intermetallic Y2Au2Cd (P4/mbm, No. 127) by PBEsol, quasi-harmonic to first order, at constant pressure, with the electrons' part, if any => heat capacity at constant pressure at 300 K by PBEsol 127.5 J/(mol K)
rocksalt terbium monoselenide (TbSe) (Fm-3m, No. 225) by PBEsol, quasi-harmonic to first order, at constant pressure, with the electrons' part, if any => heat capacity at constant pressure at 300 K by PBEsol 49.8 J/(mol K)
TaNiB2 (Pnma) by PBEsol, quasi-harmonic to first order, at constant pressure, with the electrons' part, if any => heat capacity at constant pressure at 300 K by PBEsol 74.0 J/(mol K)
intermetallic Er2NiSn6 (Cmmm, No. 65) by PBEsol, quasi-harmonic to first order, at constant pressure, with the electrons' part, if any => heat capacity at constant pressure at 300 K by PBEsol 225.9 J/(mol K)
intermetallic Y2ScPt3 (Immm, No. 71) by PBEsol, quasi-harmonic to first order, at constant pressure => heat capacity at constant pressure at 300 K by PBEsol 149.4 J/(mol K)
skutterudite LaRu4P12 by PBEsol, quasi-harmonic to first order, at constant pressure, with the electrons' part, if any => heat capacity at constant pressure at 300 K by PBEsol 364 J/(mol K)
intermetallic DyScCuAg3 (P4mm, No. 99) by PBEsol, quasi-harmonic to first order, at constant pressure, with the electrons' part, if any => heat capacity at constant pressure at 300 K by PBEsol 150.0 J/(mol K)
HfZr4C5 (I4/m) by PBEsol, quasi-harmonic to first order, at constant pressure, with the electrons' part, if any => heat capacity at constant pressure at 300 K by PBEsol 193 J/(mol K)
ytterbium silver silicide YbAg2Si2 (I4/mmm, No. 139) by PBEsol, quasi-harmonic to first order, at constant pressure, with the electrons' part, if any => heat capacity at constant pressure at 300 K by PBEsol 121.0 J/(mol K)
intermetallic AgZn3 (P6_3/mmc, No. 194) by PBEsol, quasi-harmonic to first order, at constant pressure => heat capacity at constant pressure at 300 K by PBEsol 102.0 J/(mol K)
sodium bismuth telluride NaBiTe2 (R-3m, No. 166) by PBEsol, quasi-harmonic to first order, at constant pressure, with the electrons' part, if any => heat capacity at constant pressure at 300 K by PBEsol 101.2 J/(mol K)
KGaO2 (P212121) by PBEsol, quasi-harmonic to first order, at constant pressure => heat capacity at constant pressure at 300 K by PBEsol 83.6 J/(mol K)
intermetallic Yb2Pd2In (P4/mbm, No. 127) by PBEsol, quasi-harmonic to first order, at constant pressure, with the electrons' part, if any => heat capacity at constant pressure at 300 K by PBEsol 130.0 J/(mol K)
titanium molybdenum boride TiMo3B4 (Amm2, No. 38) by PBEsol, quasi-harmonic to first order, at constant pressure, with the electrons' part, if any => heat capacity at constant pressure at 300 K by PBEsol 147.2 J/(mol K)
sodium nickel aluminum oxide NaNi2AlO6 (C2/m, No. 12) by PBEsol, quasi-harmonic to first order, at constant pressure, with the electrons' part, if any => heat capacity at constant pressure at 300 K by PBEsol 176 J/(mol K)
DyRh2Sn (I4/mmm) by PBEsol, quasi-harmonic to first order, at constant pressure, with the electrons' part, if any => heat capacity at constant pressure at 300 K by PBEsol 100.0 J/(mol K)